Calculated properties

MoO3·H2O [No. 2] was studied in r2SCAN+rVV10, where its unit cell volume (14 atoms) equals 151.8 Å³.
Nb6IrAl [No. 200] was studied in MS-B86bl, where its unit cell volume (Z = 1) equals 136.3 Å³.
Within MACE-MPA-0 (machine-learned potential), Sr2RuTaO6 [No. 123] is found to have a cell volume of 132.9 Å³, a number of atoms in the cell of 10 and a volume per atom of 13.29 Å³.
monoclinic CuF2 was studied in MACE-MPA-0 (machine-learned potential) (remark: not the ground state), where its cell volume equals 73.67 Å³ and its number of atoms in the cell equals 6.
Within PET-MAD-S 1.6 (machine-learned potential), LaHO2 [No. 11] is found to have a conventional cell volume of 107.0 Å³, a number of formula units Z of 2 and a volume per atom of 13.37 Å³.
L21 NbRu2Al was studied in r²SCAN, where its cell volume V equals 235.1 Å³ and its number of formula units Z equals 4.
Within PET-OMat-S+D3(BJ) (machine-learned potential), δ-HAlO2 [No. 31] is found to have a cell volume of 56.90 Å³ and a number of formula units Z of 2.
Ag2Zn3O4 [No. 111] was studied in r²SCAN, where its unit cell volume (Z = 8) equals 973.4 Å³.
Within PBE0, Cu2CdSiO4 [No. 12] is found to have a cell volume V of 186.2 Å³ and a number of atoms in the cell of 16.
1T-PtSe2 [No. 164] was studied in rVV10, where its cell volume V equals 65.34 Å³, its number of formula units Z equals 1 and its volume per atom equals 21.78 Å³.
YSF [P-6m2] was studied in HSE, where its conventional cell volume equals 50.22 Å³ and its number of atoms in the cell equals 3.
Within r2SCAN+U, Cs16Li16Co7O28(CO4) [No. 1] is found to have a volume of the conventional unit cell of 1175 Å³, a number of atoms in the cell of 72 and a volume per atom of 16.32 Å³.
Cd2GeTe4 [No. 121] was studied in MACE-MPA-0 (machine-learned potential), where its unit cell volume (Z = 2) equals 513.6 Å³.
Within r²SCAN, CoPd2ZrO6 [No. 2] is found to have a unit cell volume of 226.6 Å³ and a number of formula units Z of 2.
Within SevenNet-0 (machine-learned potential), Ba2SrCa3Mg6 [No. 12] is found to have a volume of the unit cell (Z = 2) of 853.2 Å³.
AlSb was studied in PET-OMAD-S (machine-learned potential), where its cell volume (Z = 4) equals 233.2 Å³.
Within r2SCAN+rVV10, KNaNb2Te4 [No. 164] is found to have a conventional cell volume of 211.8 Å³, a number of formula units Z of 1 and a volume per atom of 26.47 Å³.
Al2IrO5 [No. 15] was studied in r²SCAN, where its unit-cell volume equals 306.2 Å³, its number of atoms in the cell equals 32 and its volume per atom equals 9.570 Å³.
Within r²SCAN, Ba2CaUO6 [No. 225] is found to have a conventional cell volume (40 atoms) of 658.4 Å³.
AlGa3N3As [No. 8] was studied in r²SCAN, where its unit cell volume equals 218.3 Å³ and its number of atoms in the cell equals 16.
Within GGA-PBE, Gd2S3 [No. 62] is found to have a unit cell volume of 446.8 Å³ and a number of formula units Z of 4.
C26H16O2 [P2/c] was studied in rVV10, where its unit cell volume (88 atoms) equals 821.3 Å³.
Within GGA-PBEsol, Pd7Sn [No. 225] is found to have a volume of the conventional unit cell (32 atoms) of 483.1 Å³.
ZrTaGaC [No. 156] was studied in MACE-MPA-0 (machine-learned potential), where its cell volume V (16 atoms) equals 250.2 Å³ and its volume per atom equals 15.64 Å³.
Within r²SCAN, MoGa2B [No. 47] is found to have a unit cell volume (64 atoms) of 1020 Å³.
Within GGA-PBEsol, Hf2Ti2N3 [No. 12] is found to have a volume of the unit cell (14 atoms) of 165.5 Å³.
Within r²SCAN, Ru4B [Pbcm] is found to have a unit cell volume of 243.2 Å³ and a number of atoms in the cell of 20.
Within rVV10, CaMgZn2In [No. 119] is found to have a volume of the unit cell of 228.6 Å³ and a number of formula units Z of 2.
Within GGA-PBEsol, La2Cu2Au3 [No. 12] is found to have a cell volume V of 281.7 Å³, a number of formula units Z of 2 and a volume per atom of 20.12 Å³.
Within r²SCAN, CdBeS2 [F-43m] is found to have a cell volume V (Z = 16) of 1264 Å³ and a volume per atom of 19.75 Å³.
ordered Al0.25Ga0.75Sb [No. 215] was studied in GGA-PBEsol, where its cell volume V (8 atoms) equals 230.0 Å³.
BeZnHg3Te5 [No. 6] was studied in GGA-PBEsol, where its unit-cell volume equals 613.2 Å³ and its number of atoms in the cell equals 20.